1. MgBaAsCl in #129: DD-RSH-CAM theoretical E_g (direct) 2.611 eV